Computed values

Within M11, AgBO₂ (silver metaborate) (space group Cc, no. 9) is found to have a computed lowest direct band-gap energy E_dir of 8.479 eV. Within r2SCAN meta-GGA, NbZr₆Hf (space group Amm2, no. 38) is found to have an elastic constant C11 of 148 GPa, an elastic constant C12 of 100 GPa, an elastic constant C13 of 66.9 GPa, an elastic constant C22 of 119 GPa, an elastic constant C23 of 86.4 GPa and an elastic constant C33 of 149 GPa. Ba₂GdTaO₆ (barium gadolinium tantalate) (space group Fm-3m, no. 225) (in the unit cell of Ba₂ScTaO₆) was studied in r2SCAN-L, where its maximum atom-resolved spin moment equals 6.696 μ_B. HgCu₂GeSe₂S₂ (space group C2, no. 5) was studied in r2SCAN meta-GGA, where its incompressibility equals 69 GPa. Within r2SCAN meta-GGA, La₂O₂S (lanthanum oxysulfide) (space group P6₃/mmc, no. 194) (T/K = 300) is found to have a lattice thermal conductivity (kL) of 10 W m⁻¹ K⁻¹, a lattice thermal conductivity κ_pure of isotopically pure material of 10 W m⁻¹ K⁻¹, a lattice thermal conductivity κL for 100 nm grains of 5.8 W m⁻¹ K⁻¹, a phonon thermal diffusivity Dph of 5.5 mm²/s, a constant-volume volumetric heat capacity ρc_v of 1.83 MJ/(m³ K) and a heat-capacity-weighted mean anharmonic linewidth relative to frequency (%) of 1.6. Experiment gives La2O2S (hexagonal, P-3m1) a thermal conductivity of 0.05 W/(cm K) (single crystal). SrTe₂O₆ (space group P312, no. 149) was studied in r2SCAN meta-GGA, where its Vzz(Sr) equals -2.08 ×10²¹ V/m², its asymmetry parameter of the electric field gradient at Sr equals 0.00, its abs(CQ) for Sr equals 15.4 MHz, its highest-frequency Sr NQR line equals 2.56 MHz, its Vzz(O) equals 10.4 ×10²¹ V/m² and its asymmetry parameter of the electric field gradient at O equals 0.62. Within r2SCAN meta-GGA, SrHfB₂O₆ (space group R-3, no. 148) is found to have a vibrational free energy at 50 K of 94 meV atom⁻¹, a vibrational free energy at 100 K of 92 meV atom⁻¹, a vibrational free energy at 200 K of 83 meV atom⁻¹, a vibrational free energy at 298 K of 68 meV atom⁻¹, a vibrational free energy at 600 K of -10 meV atom⁻¹ and a vibrational free energy at 1000 K of -164 meV atom⁻¹. Co_Mg in CdMg₃Te₄ (space group P-4m2, no. 115) (2f site at (0.5, 0.5, 0.25)) was studied in r2SCAN+rVV10 with HSE06 band edges, where its number of unpaired electrons in the +1 charge state equals 4, its number of unpaired electrons in the 0 charge state equals 3 and its number of unpaired electrons in the -1 charge state equals 2. Cd₂PdLa (space group Cmcm, no. 63) was studied in r2SCAN meta-GGA, where its elastic constant C11 equals 99.7 GPa, its elastic constant C12 equals 52.5 GPa, its elastic constant C13 equals 75.4 GPa, its elastic constant C22 equals 130 GPa, its elastic constant C23 equals 51.9 GPa and its elastic constant C33 equals 90.7 GPa. Al2B2N2SbAs (space group Cm) was studied in r2SCAN meta-GGA, where its lowest ω_opt(Γ) (< 0 if imaginary) equals 90.65 cm⁻¹. Ag(XeF2)2(PF6) (space group I4/mcm) was studied in r2SCAN+rVV10, where its abs(CQ) for Xe equals 650 MHz and its highest-frequency Xe NQR line equals 325 MHz. TaCoTe₂ (space group P2₁/c, no. 14) was studied in r2SCAN+rVV10, where its elastic shear modulus equals 19.3 GPa, its tensile modulus equals 49.9 GPa, its lateral contraction ratio ν equals 0.29, its density ρ equals 9.00 g/cm^3, its bulk modulus (K) equals 33.3 GPa and its AU equals 22.